1. MgTeO4 in P21/c, temperature: 900, bands: hse06, carriers: holes, doping: 19: r2SCAN's bands fitted to HSE06's (with spin-orbit coupling) band gap used in the calculation (HSE06 with spin-orbit coupling) 3.35 eV
2. tetragonal lithium metaborate (LiBO₂) in I-42d, No. 122: r2SCAN's bands fitted to HSE06's (with spin-orbit coupling) band gap used in the calculation (HSE06 with spin-orbit coupling) 9.20 eV
3. trigonal AgScSe₂ in P3m1, No. 156, temperature: 300, bands: hse06, carriers: electrons, doping: 19: r2SCAN's bands fitted to HSE06's (with spin-orbit coupling) band gap used in the calculation (HSE06 with spin-orbit coupling) 1.92 eV
4. cubic BiRhTe in P2₁3, No. 198, temperature: 600, bands: hse06, carriers: holes, doping: 19: r2SCAN's bands fitted to HSE06's (with spin-orbit coupling) band gap used in the calculation (HSE06 with spin-orbit coupling) 0.28 eV
5. MgZnAsBr in P-3m1, temperature: 900, bands: hse06, carriers: electrons, doping: 19: r2SCAN's bands fitted to HSE06's (with spin-orbit coupling) band gap used in the calculation (HSE06 with spin-orbit coupling) 1.42 eV
6. trigonal ZrGe₂O₆ in P-31m, No. 162: r2SCAN's bands fitted to HSE06's (with spin-orbit coupling) band gap used in the calculation (HSE06 with spin-orbit coupling) 5.36 eV
7. orthorhombic Sn₃SeS₂ in Pnma, No. 62, temperature: 900, bands: hse06, carriers: electrons, doping: 19: r2SCAN's bands fitted to HSE06's (with spin-orbit coupling) band gap used in the calculation (HSE06 with spin-orbit coupling) 1.05 eV
8. orthorhombic antimony arsenide (SbAs) in Pnma, No. 62, temperature: 300, bands: hse06, carriers: electrons, doping: 19: r2SCAN's bands fitted to HSE06's (with spin-orbit coupling) band gap used in the calculation (HSE06 with spin-orbit coupling) 0.39 eV